First-principles data

NiCu (C2/m) / WC / density of states within about 0.2 eV of the Fermi level 1.008 states/eV per atom / mean Fermi velocity 2.344 10⁵ m/s / spin polarisation near the Fermi level -30.67 % / largest spin moment on one atom 0.205 μB
AuAgBi4 (P4/mmm) / LDA (VWN) / density of states within about 0.2 eV of the Fermi level 0.316 states/eV per atom
MoNi2Si2 (P4/mbm) / PBEsol / density of states within about 0.2 eV of the Fermi level 0.154 states/eV per atom / shear modulus (Hill average) 119.4 GPa / Young's modulus (Hill average) 305.7 GPa / elastic constant C11 420.9 GPa / elastic constant C12 141.7 GPa / elastic constant C13 142.5 GPa
Sc4Co2NiZn (R-3m) / HSE03 / density of states within about 0.2 eV of the Fermi level 0.569 states/eV per atom
rock-salt HgS / AM05 / density of states within about 0.2 eV of the Fermi level 0.430 states/eV per atom / mean Fermi velocity 5.258 10⁵ m/s / energy relative to the R3m structure 66.24 meV/atom
LuRu (Pm-3m), on the lattice of ScRu / LDA / density of states within about 0.2 eV of the Fermi level 0.816 states/eV per atom / mean Fermi velocity 5.824 10⁵ m/s
hexagonal ZrO (P-62m), +1.5% biaxial strain in the (0001) plane / BLYP / density of states within about 0.2 eV of the Fermi level 0.083 states/eV per atom / energy relative to the unstrained cell 5.617 meV/atom / mean in-plane stress, positive in tension 4.167 GPa
CoAgCu2 (Pmm2) / LDA / density of states within about 0.2 eV of the Fermi level 0.781 states/eV per atom / spin polarisation near the Fermi level -55.81 % / largest spin moment on one atom 1.616 μB